| formula | space group | theory | density [g/cm³] | energy above competing phases [meV/atom] | cohesive energy [eV/atom] |
|---|---|---|---|---|---|
| Rb2GeAs2 | Ibam | r2SCAN+rVV10 | 3.97 | -36 | 2.89 |